Calculated properties

GGA-PBE gives hafnium germanate in Cmmm a unit-cell volume (12 atoms) of 135.2 Å³ and a volume per atom of 11.26 Å³.
r2SCANh predicts that chalcopyrite-type zinc silicon phosphide has a unit-cell volume of 302.4 Å³ and a number of atoms in the cell of 16.
PET-OMat-S (machine-learned potential) gives BaI2 in Pnma a unit-cell volume of 532.3 Å³, a number of atoms in the cell of 12 and a volume per atom of 44.36 Å³.
PET-MAD-S 1.6 (machine-learned potential) predicts that GaAl₂As₂P in P3m1 has a unit-cell volume (Z = 1) of 132.4 Å³.
EAM (force field) gives Ti₄FeCo₃ in P4/mmm a unit-cell volume of 113.2 Å³, a number of atoms in the cell of 8 and a volume per atom of 14.15 Å³.
HSE gives Y4N2S2Se in C2/m a unit-cell volume (18 atoms) of 391.3 Å³.
LDA predicts that A15 niobium-germanium has a unit-cell volume of 129.5 Å³, a number of atoms in the cell of 8 and a volume per atom of 16.19 Å³.
r²SCAN predicts that Li₂Ni₁₉Si₆O₃₂ in C2/m has a unit-cell volume of 1077 Å³ and a number of formula units Z of 2.